Simulation summary

When tetragonal Ir5HfSc2B2 (P4/mbm, tetragonal) is calculated with r2SCAN, the imaginary dielectric function ε_2 (interband only) at 3 eV is 19 and the imaginary dielectric function ε_2 (interband only) at 5 eV is 13.
When cubic SnHf (P213, cubic) is calculated with r2SCAN, the imaginary dielectric function ε_2 (interband only) at 3 eV is 14 and the imaginary dielectric function ε_2 (interband only) at 5 eV is 12.
We ran r2SCAN on La3Ag9Al2 (Immm) and found that its imaginary dielectric function ε_2 (interband only) at 3 eV is 6.0 and its imaginary dielectric function ε_2 (interband only) at 5 eV is 6.2.
We ran r2SCAN on Co4RhIr (F-43m) and found that its imaginary dielectric function ε_2 (interband only) at 0.5 eV is 116, its imaginary dielectric function ε_2 (interband only) at 0.75 eV is 51, its imaginary dielectric function ε_2 (interband only) at 1 eV is 48, its imaginary dielectric function ε_2 (interband only) at 1.25 eV is 42, its imaginary dielectric function ε_2 (interband only) at 1.5 eV is 32 and its imaginary dielectric function ε_2 (interband only) at 2 eV is 21.
When orthorhombic ZnAg3Y2 (Fmmm, orthorhombic) is calculated with r2SCAN, the imaginary dielectric function ε_2 (interband only) at 0.5 eV is 79, the imaginary dielectric function ε_2 (interband only) at 0.75 eV is 53, the imaginary dielectric function ε_2 (interband only) at 1 eV is 35, the imaginary dielectric function ε_2 (interband only) at 1.25 eV is 23, the imaginary dielectric function ε_2 (interband only) at 1.5 eV is 18 and the imaginary dielectric function ε_2 (interband only) at 2 eV is 9.0.
We ran r2SCAN on cubic RuFe2Mn (F-43m, cubic) and found that its imaginary dielectric function ε_2 (interband only) at 0.5 eV is 107, its imaginary dielectric function ε_2 (interband only) at 0.75 eV is 69, its imaginary dielectric function ε_2 (interband only) at 1 eV is 49, its imaginary dielectric function ε_2 (interband only) at 1.25 eV is 35, its imaginary dielectric function ε_2 (interband only) at 1.5 eV is 35 and its imaginary dielectric function ε_2 (interband only) at 2 eV is 34.
We ran r2SCAN on tetragonal AgPd4Ba2Sb3 (P-4m2, tetragonal) and found that its imaginary dielectric function ε_2 (interband only) at 0.5 eV is 44, its imaginary dielectric function ε_2 (interband only) at 0.75 eV is 29, its imaginary dielectric function ε_2 (interband only) at 1 eV is 19, its imaginary dielectric function ε_2 (interband only) at 1.25 eV is 15, its imaginary dielectric function ε_2 (interband only) at 1.5 eV is 12 and its imaginary dielectric function ε_2 (interband only) at 2 eV is 11.
We ran r2SCAN on orthorhombic BiPd2Sb (Pbcm, orthorhombic) and found that its imaginary dielectric function ε_2 (interband only) at 3 eV is 8.8 and its imaginary dielectric function ε_2 (interband only) at 5 eV is 5.7.
We ran r2SCAN on tetragonal MgScCa2O (P4/mmm, tetragonal) and found that its imaginary dielectric function ε_2 (interband only) at 3 eV is 8.7 and its imaginary dielectric function ε_2 (interband only) at 5 eV is 2.6.
When tetragonal Mo5VSi2 (P-4m2, tetragonal) is calculated with r2SCAN, the imaginary dielectric function ε_2 (interband only) at 0.5 eV is 65, the imaginary dielectric function ε_2 (interband only) at 0.75 eV is 48, the imaginary dielectric function ε_2 (interband only) at 1 eV is 40, the imaginary dielectric function ε_2 (interband only) at 1.25 eV is 32, the imaginary dielectric function ε_2 (interband only) at 1.5 eV is 36 and the imaginary dielectric function ε_2 (interband only) at 2 eV is 36.
We ran r²SCAN+rVV10 on rhombohedral Y8NTe4Se3 (R-3m, rhombohedral) and found that its imaginary dielectric function ε_2 (interband only) at 0.5 eV is 50, its imaginary dielectric function ε_2 (interband only) at 0.75 eV is 27, its imaginary dielectric function ε_2 (interband only) at 1 eV is 18, its imaginary dielectric function ε_2 (interband only) at 1.25 eV is 20, its imaginary dielectric function ε_2 (interband only) at 1.5 eV is 14 and its imaginary dielectric function ε_2 (interband only) at 2 eV is 8.2.
When tetragonal Hf2SiP3 (P-4m2, tetragonal) is calculated with r2SCAN, the imaginary dielectric function ε_2 (interband only) at 3 eV is 17 and the imaginary dielectric function ε_2 (interband only) at 5 eV is 15.
We ran r2SCAN on tetragonal Sn4Au3CuCa2 (P-4m2, tetragonal) and found that its imaginary dielectric function ε_2 (interband only) at 3 eV is 15 and its imaginary dielectric function ε_2 (interband only) at 5 eV is 5.8.
When Fe2Al (C2/m) is calculated with r2SCAN, the imaginary dielectric function ε_2 (interband only) at 3 eV is 13 and the imaginary dielectric function ε_2 (interband only) at 5 eV is 6.8.
When VPt5P (P4/mmm) is calculated with r2SCAN, the imaginary dielectric function ε_2 (interband only) at 3 eV is 22 and the imaginary dielectric function ε_2 (interband only) at 5 eV is 9.2.
We ran r2SCAN on tetragonal In2Pd2Rh4C (P4/mmm, tetragonal) and found that its imaginary dielectric function ε_2 (interband only) at 0.5 eV is 53, its imaginary dielectric function ε_2 (interband only) at 0.75 eV is 40, its imaginary dielectric function ε_2 (interband only) at 1 eV is 36, its imaginary dielectric function ε_2 (interband only) at 1.25 eV is 34, its imaginary dielectric function ε_2 (interband only) at 1.5 eV is 38 and its imaginary dielectric function ε_2 (interband only) at 2 eV is 24.
When AuRhTe4 (C2/m) is calculated with r²SCAN+rVV10, the imaginary dielectric function ε_2 (interband only) at 0.5 eV is 33, the imaginary dielectric function ε_2 (interband only) at 0.75 eV is 42, the imaginary dielectric function ε_2 (interband only) at 1 eV is 48, the imaginary dielectric function ε_2 (interband only) at 1.25 eV is 50, the imaginary dielectric function ε_2 (interband only) at 1.5 eV is 41 and the imaginary dielectric function ε_2 (interband only) at 2 eV is 26.
When orthorhombic Zn2AuLa (Amm2, orthorhombic) is calculated with r2SCAN, the imaginary dielectric function ε_2 (interband only) at 0.5 eV is 96, the imaginary dielectric function ε_2 (interband only) at 0.75 eV is 61, the imaginary dielectric function ε_2 (interband only) at 1 eV is 47, the imaginary dielectric function ε_2 (interband only) at 1.25 eV is 34, the imaginary dielectric function ε_2 (interband only) at 1.5 eV is 27 and the imaginary dielectric function ε_2 (interband only) at 2 eV is 21.
When hexagonal GaSrSi (P-6m2, hexagonal) is calculated with r2SCAN, the imaginary dielectric function ε_2 (interband only) at 0.5 eV is 0.00, the imaginary dielectric function ε_2 (interband only) at 0.75 eV is 2.2, the imaginary dielectric function ε_2 (interband only) at 1 eV is 22, the imaginary dielectric function ε_2 (interband only) at 1.25 eV is 8.1, the imaginary dielectric function ε_2 (interband only) at 1.5 eV is 4.2 and the imaginary dielectric function ε_2 (interband only) at 2 eV is 7.1.
When Rh2InGe (Pmmn) is calculated with r2SCAN, the imaginary dielectric function ε_2 (interband only) at 0.5 eV is 50, the imaginary dielectric function ε_2 (interband only) at 0.75 eV is 39, the imaginary dielectric function ε_2 (interband only) at 1 eV is 28, the imaginary dielectric function ε_2 (interband only) at 1.25 eV is 20, the imaginary dielectric function ε_2 (interband only) at 1.5 eV is 18 and the imaginary dielectric function ε_2 (interband only) at 2 eV is 16.
We ran r2SCAN on tetragonal W7Ta (P4/mmm, tetragonal) and found that its imaginary dielectric function ε_2 (interband only) at 3 eV is 20 and its imaginary dielectric function ε_2 (interband only) at 5 eV is 19.
When MgAuZn2 (Pmmn) is calculated with r2SCAN, the imaginary dielectric function ε_2 (interband only) at 0.5 eV is 56, the imaginary dielectric function ε_2 (interband only) at 0.75 eV is 74, the imaginary dielectric function ε_2 (interband only) at 1 eV is 48, the imaginary dielectric function ε_2 (interband only) at 1.25 eV is 29, the imaginary dielectric function ε_2 (interband only) at 1.5 eV is 22 and the imaginary dielectric function ε_2 (interband only) at 2 eV is 27.
We ran r2SCAN on Ti5MnGa2 (I4/mmm) and found that its imaginary dielectric function ε_2 (interband only) at 3 eV is 17 and its imaginary dielectric function ε_2 (interband only) at 5 eV is 8.2.
When Ni12CuB5 (Immm) is calculated with r2SCAN, the imaginary dielectric function ε_2 (interband only) at 0.5 eV is 117, the imaginary dielectric function ε_2 (interband only) at 0.75 eV is 87, the imaginary dielectric function ε_2 (interband only) at 1 eV is 52, the imaginary dielectric function ε_2 (interband only) at 1.25 eV is 42, the imaginary dielectric function ε_2 (interband only) at 1.5 eV is 32 and the imaginary dielectric function ε_2 (interband only) at 2 eV is 21.
We ran r2SCAN on orthorhombic Ir3TaZr2 (Immm, orthorhombic) and found that its imaginary dielectric function ε_2 (interband only) at 0.5 eV is 34, its imaginary dielectric function ε_2 (interband only) at 0.75 eV is 27, its imaginary dielectric function ε_2 (interband only) at 1 eV is 26, its imaginary dielectric function ε_2 (interband only) at 1.25 eV is 21, its imaginary dielectric function ε_2 (interband only) at 1.5 eV is 19 and its imaginary dielectric function ε_2 (interband only) at 2 eV is 22.
We ran r2SCAN on Pd6CuSb2 (C2/m) and found that its imaginary dielectric function ε_2 (interband only) at 0.5 eV is 74, its imaginary dielectric function ε_2 (interband only) at 0.75 eV is 45, its imaginary dielectric function ε_2 (interband only) at 1 eV is 31, its imaginary dielectric function ε_2 (interband only) at 1.25 eV is 22, its imaginary dielectric function ε_2 (interband only) at 1.5 eV is 17 and its imaginary dielectric function ε_2 (interband only) at 2 eV is 12.
When hexagonal Zn4Ni3 (P63/m, hexagonal) is calculated with r2SCAN, the imaginary dielectric function ε_2 (interband only) at 3 eV is 10 and the imaginary dielectric function ε_2 (interband only) at 5 eV is 7.0.
We ran r2SCAN on Hf5Nb (P-62m) and found that its imaginary dielectric function ε_2 (interband only) at 0.5 eV is 47, its imaginary dielectric function ε_2 (interband only) at 0.75 eV is 33, its imaginary dielectric function ε_2 (interband only) at 1 eV is 35, its imaginary dielectric function ε_2 (interband only) at 1.25 eV is 32, its imaginary dielectric function ε_2 (interband only) at 1.5 eV is 33 and its imaginary dielectric function ε_2 (interband only) at 2 eV is 30.
We ran r2SCAN on orthorhombic Al3Cu2NiZr2Y (Amm2, orthorhombic) and found that its imaginary dielectric function ε_2 (interband only) at 0.5 eV is 62, its imaginary dielectric function ε_2 (interband only) at 0.75 eV is 44, its imaginary dielectric function ε_2 (interband only) at 1 eV is 32, its imaginary dielectric function ε_2 (interband only) at 1.25 eV is 27, its imaginary dielectric function ε_2 (interband only) at 1.5 eV is 25 and its imaginary dielectric function ε_2 (interband only) at 2 eV is 20.
We ran r2SCAN on rhombohedral AlZn6CuSr2 (R-3m, rhombohedral) and found that its imaginary dielectric function ε_2 (interband only) at 3 eV is 10 and its imaginary dielectric function ε_2 (interband only) at 5 eV is 3.7.
We ran r2SCAN on tetragonal Zr2Hf2O (P4/mmm, tetragonal) and found that its imaginary dielectric function ε_2 (interband only) at 0.5 eV is 24, its imaginary dielectric function ε_2 (interband only) at 0.75 eV is 35, its imaginary dielectric function ε_2 (interband only) at 1 eV is 33, its imaginary dielectric function ε_2 (interband only) at 1.25 eV is 28, its imaginary dielectric function ε_2 (interband only) at 1.5 eV is 24 and its imaginary dielectric function ε_2 (interband only) at 2 eV is 29.
When WIr5Ga4 (P4/mmm) is calculated with r2SCAN, the imaginary dielectric function ε_2 (interband only) at 0.5 eV is 64, the imaginary dielectric function ε_2 (interband only) at 0.75 eV is 57, the imaginary dielectric function ε_2 (interband only) at 1 eV is 35, the imaginary dielectric function ε_2 (interband only) at 1.25 eV is 25, the imaginary dielectric function ε_2 (interband only) at 1.5 eV is 21 and the imaginary dielectric function ε_2 (interband only) at 2 eV is 16.